Calculated properties

formula & space group & functional & result \\
\hline
CuPt-type In₀.₅Ga₀.₅P & - & r2SCAN & rms displacement along one axis at 298 K (In) 0.096 Å; rms displacement along one axis at 298 K (Ga) 0.090 Å; rms displacement along one axis at 298 K (P) 0.087 Å \\
orthorhombic Cs₂BeSe₂ & Cmmm, #65 & r²SCAN+rVV10 & rms displacement along one axis at 298 K (Cs) 0.197 Å; rms displacement along one axis at 298 K (Be) 0.172 Å; rms displacement along one axis at 298 K (Se) 0.194 Å \\
cubic In₃S₄ & Fd3̄m, #227 & r2SCAN & rms displacement along one axis at 298 K (In) 0.131 Å; rms displacement along one axis at 298 K (S) 0.127 Å \\
hexagonal BaGa(BO₃)F₂ & P6₃/m, #176 & r2SCAN & rms displacement along one axis at 298 K (Ba) 0.090 Å; rms displacement along one axis at 298 K (Ga) 0.077 Å; rms displacement along one axis at 298 K (B) 0.080 Å; rms displacement along one axis at 298 K (O) 0.092 Å; rms displacement along one axis at 298 K (F) 0.113 Å \\
cubic ordered ZnSe₀.₈₇₅S₀.₁₂₅ & F4̄3m, #216 & r2SCAN & rms displacement along one axis at 298 K (Zn) 0.112 Å; rms displacement along one axis at 298 K (Se) 0.096 Å; rms displacement along one axis at 298 K (S) 0.095 Å \\
tetragonal NdZnAsO & P4/nmm, #129 & r2SCAN & rms displacement along one axis at 298 K (Nd) 0.077 Å; rms displacement along one axis at 298 K (Zn) 0.107 Å; rms displacement along one axis at 298 K (As) 0.091 Å; rms displacement along one axis at 298 K (O) 0.082 Å \\
In2BP3O12 & P63/m & r2SCAN & rms displacement along one axis at 298 K (In) 0.079 Å; rms displacement along one axis at 298 K (B) 0.080 Å; rms displacement along one axis at 298 K (P) 0.074 Å; rms displacement along one axis at 298 K (O) 0.105 Å \\
orthorhombic Er₃CrS₆ & Pnnm, #58 & r2SCAN & rms displacement along one axis at 298 K (Er) 0.077 Å; rms displacement along one axis at 298 K (Cr) 0.072 Å; rms displacement along one axis at 298 K (S) 0.078 Å \\
rhombohedral RbEuO₂ & R3̄m, #166 & r2SCAN & rms displacement along one axis at 298 K (Rb) 0.115 Å; rms displacement along one axis at 298 K (Eu) 0.073 Å; rms displacement along one axis at 298 K (O) 0.091 Å \\
orthorhombic CaLu₂O₄ & Cmcm, #63 & r2SCAN & rms displacement along one axis at 298 K (Ca) 0.089 Å; rms displacement along one axis at 298 K (Lu) 0.064 Å; rms displacement along one axis at 298 K (O) 0.077 Å \\
monoclinic BaPt₂S₄ & P2₁/m, #11 & r2SCAN & rms displacement along one axis at 298 K (Ba) 0.123 Å; rms displacement along one axis at 298 K (Pt) 0.085 Å; rms displacement along one axis at 298 K (S) 0.099 Å \\
Sm2O3 & Ia-3 & r2SCAN & rms displacement along one axis at 298 K (Sm) 0.065 Å; rms displacement along one axis at 298 K (O) 0.078 Å \\
tetragonal YOs₂Si₂ & I4/mmm, #139 & r2SCAN & rms displacement along one axis at 298 K (Y) 0.076 Å; rms displacement along one axis at 298 K (Os) 0.057 Å; rms displacement along one axis at 298 K (Si) 0.064 Å \\
rhombohedral Ba₇Ti₂Nb₄O₂₁ & R3̄m, #166 & r2SCAN & rms displacement along one axis at 298 K (Ba) 0.081 Å; rms displacement along one axis at 298 K (Ti) 0.066 Å; rms displacement along one axis at 298 K (Nb) 0.063 Å; rms displacement along one axis at 298 K (O) 0.089 Å \\
monoclinic La₄N₂Te₃ & C2/m, #12 & r²SCAN+rVV10 & rms displacement along one axis at 298 K (La) 0.092 Å; rms displacement along one axis at 298 K (N) 0.096 Å; rms displacement along one axis at 298 K (Te) 0.109 Å \\
rhombohedral PdPtF₆ & R3̄, #148 & r2SCAN & rms displacement along one axis at 298 K (Pd) 0.093 Å; rms displacement along one axis at 298 K (Pt) 0.085 Å; rms displacement along one axis at 298 K (F) 0.121 Å \\